r2SCAN meta-GGA predicts that gordonite (MgAl2(PO4)2(OH)2·8H2O) has a nearest-neighbour H–O distance of 0.97 angstrom, a nearest-neighbour P–O distance of 1.54 angstrom, a nearest-neighbour Al–O distance of 1.86 angstrom and a nearest-neighbour Mg–O distance of 2.05 angstrom. r2SCAN+rVV10 predicts that orthorhombic SrZn2Bi2 (Fmmm) has a first-neighbor distance r(Zn–Zn) of 2.37 angstrom, a nearest-neighbour Zn–Bi distance of 2.91 angstrom and a nearest-neighbour Sr–Bi distance of 3.67 angstrom. r2SCAN meta-GGA gives monoclinic Ca2Cu2ThS5 (C2/m) a nearest-neighbour Cu–S distance of 2.32 angstrom, a nearest-neighbour Th–S distance of 2.79 angstrom and a nearest-neighbour Ca–S distance of 2.82 angstrom. r2SCAN meta-GGA gives EuInF6 (Fm-3m) a nearest-neighbour In–F distance of 2.07 angstrom and a nearest-neighbour Eu–F distance of 2.23 angstrom. r2SCAN meta-GGA predicts that cubic Mg3Pt2In (Fd-3m) has a nearest-neighbour Mg–Pt distance of 2.65 angstrom and a nearest-neighbour Pt–In distance of 2.78 angstrom. r2SCAN meta-GGA predicts that Sr6CaMg (I4/mmm) has a nearest-neighbour Sr–Ca distance of 3.82 angstrom, a nearest-neighbour Sr–Mg distance of 3.82 angstrom and a first-neighbor distance r(Sr–Sr) of 4.28 angstrom. r2SCAN meta-GGA predicts that SrMnPdAs2 (I-4m2) has a nearest-neighbour Mn–As distance of 2.54 angstrom, a nearest-neighbour Pd–As distance of 2.54 angstrom and a nearest-neighbour Sr–As distance of 3.34 angstrom. r2SCAN+U gives triclinic Ca16Fe5Ti11O47 (P1) a nearest-neighbour Ti–O distance of 1.79 angstrom, a nearest-neighbour Fe–O distance of 1.84 angstrom and a nearest-neighbour Ca–O distance of 2.28 angstrom. r2SCAN meta-GGA gives Hf2ZrCo3 (P4/mmm) a nearest-neighbour Hf–Co distance of 2.74 angstrom and a nearest-neighbour Zr–Co distance of 2.78 angstrom. r2SCAN meta-GGA predicts that orthorhombic Ta6V3Fe3C2 (Imm2) has a nearest-neighbour Ta–C distance of 2.16 angstrom, a nearest-neighbour V–Fe distance of 2.42 angstrom and a first-neighbor distance r(Fe–Fe) of 2.47 angstrom. r2SCAN meta-GGA gives tetragonal MgMn5S8 (I-4m2) a nearest-neighbour Mn–S distance of 2.35 angstrom and a nearest-neighbour Mg–S distance of 2.42 angstrom. r2SCAN+U gives monoclinic MnPtO4 (P2_1/c) a nearest-neighbour Mn–O distance of 1.88 angstrom and a nearest-neighbour Pt–O distance of 1.97 angstrom. r2SCAN+U+rVV10 predicts that Np2VCl8 (C2/m) has a nearest-neighbour V–Cl distance of 2.49 angstrom and a nearest-neighbour Np–Cl distance of 2.72 angstrom. r2SCAN+rVV10 gives trigonal Cs3Ag2SrBr9 (P-3m1) a nearest-neighbour Ag–Br distance of 2.69 angstrom, a nearest-neighbour Sr–Br distance of 2.94 angstrom and a nearest-neighbour Cs–Br distance of 3.87 angstrom. r2SCAN meta-GGA predicts that orthorhombic VPt2 (Cmcm) has a nearest-neighbour V–Pt distance of 2.67 angstrom. r2SCAN meta-GGA gives tetragonal WPdPt6 (P4/mmm) a first-neighbor distance r(Pt–Pt) of 2.73 angstrom, a nearest-neighbour W–Pt distance of 2.73 angstrom and a nearest-neighbour Pd–Pt distance of 2.79 angstrom.